DFT results

Ca5MgTe6 in C2/m, interstitial Te, in the growth that favours it most; r2SCAN+rVV10 with HSE06 band edges (remark: further charges may be stable); defect formation energy of the +2 charge state for E$_F$ at the valence band edge: 1.39 eV; defect formation energy of the +1 charge state for E$_F$ at the valence band edge: 1.80 eV; defect formation energy of the 0 charge state for E$_F$ at the valence band edge: 2.28 eV; defect formation energy of the -2 charge state for E$_F$ at the valence band edge: 6.92 eV